r²SCAN+rVV10, against HSE06's band edges predicts that a hydrogen interstitial defect (H_i) in tetragonal Cu2MgGeSe4 [I-42m] has an E_f(H_i⁺, E_F = E_VBM) of 1.12 eV.